LDA predicts that CsYCdCl6 (P312) has a volume of the conventional unit cell of 288.3 Å³ and a number of formula units Z of 1.
r2SCAN+D4 gives WSBr (F-43m) a volume of the conventional unit cell of 989.3 Å³ and a number of atoms in the cell of 48.
r2SCAN gives Zr6MnBi2 (P-62m) a volume of the conventional unit cell of 204.0 Å³ and a number of formula units Z of 1.
PET-MAD-S 1.6 (machine-learned potential) gives Ta4OsRu3 (C2) a volume of the conventional unit cell of 254.6 Å³, a number of atoms in the cell of 16 and a volume per atom of 15.91 Å³.
BLYP predicts that NiZn2Si (I4/mmm) has a volume of the conventional unit cell (8 atoms) of 112.7 Å³ and a volume per atom of 14.09 Å³.
Stillinger-Weber (force field) gives ordered CdS0.5Se0.5 (P-4m2) a volume of the conventional unit cell of 104.9 Å³, a number of atoms in the cell of 4 and a volume per atom of 26.23 Å³.
SevenNet-l3i5 (machine-learned potential) predicts that Rb3SF (Pm-3m) has a volume of the conventional unit cell (Z = 1) of 154.6 Å³ and a volume per atom of 30.92 Å³.
r2SCAN predicts that HoOs3B2 (P6/mmm) has a volume of the conventional unit cell of 79.38 Å³ and a number of formula units Z of 1.
TM gives Sr3ZnN2O (P4/mmm) a volume of the conventional unit cell of 128.7 Å³, a number of formula units Z of 1 and a volume per atom of 18.39 Å³.
MACE-MPA-0 (machine-learned potential) predicts that PtSiCSn (P3m1) has a volume of the conventional unit cell of 134.9 Å³ and a number of formula units Z of 2.
r2SCAN predicts that In2Ga5AlAs8 (P3m1) has a volume of the conventional unit cell of 386.7 Å³ and a number of formula units Z of 1.
PBE+U gives K2CaCo2F8 (R-3m) a volume of the conventional unit cell (hexagonal axes) of 670.4 Å³ and a number of atoms in the cell of 39.
r2SCAN predicts that BaSr9Ca4 (P63/mmc) has a volume of the conventional unit cell of 1516 Å³ and a number of formula units Z of 2.
PBEsol predicts that HfMoCN (P3m1) has a volume of the conventional unit cell (4 atoms) of 43.73 Å³.
r2SCAN predicts that K2PuO3 (C2/m) has a volume of the conventional unit cell (24 atoms) of 413.8 Å³.
HSE06 gives In4NP2Bi (P3m1) a volume of the conventional unit cell (Z = 1) of 204.1 Å³ and a volume per atom of 25.52 Å³.
PBEsol predicts that WTiN (Pmn21) has a volume of the conventional unit cell (Z = 2) of 71.06 Å³ and a volume per atom of 11.84 Å³.
PBE predicts that AgInS2 (R-3m) has a volume of the conventional unit cell (hexagonal axes, 12 atoms) of 246.3 Å³ and a volume per atom of 20.52 Å³.
r2SCAN gives VO(OH) (Pnma) a volume of the conventional unit cell (Z = 4) of 139.5 Å³ and a volume per atom of 8.720 Å³.
r2SCAN gives SrCa2Se3 (Immm) a volume of the conventional unit cell (12 atoms) of 332.8 Å³.
r2SCAN gives La2CoGa6 (Fm-3m) a volume of the conventional unit cell (36 atoms) of 700.9 Å³.
HSE06 predicts that PbCO3 (R-3c) has a volume of the conventional unit cell (hexagonal axes) of 451.2 Å³ and a number of atoms in the cell of 30.
PBEsol predicts that AgInTe2 chalcopyrite has a volume of the conventional unit cell (16 atoms) of 527.8 Å³ and a volume per atom of 32.99 Å³.
r2SCAN predicts that FeRh4Ir (Pmmm) has a volume of the conventional unit cell (Z = 1) of 81.84 Å³.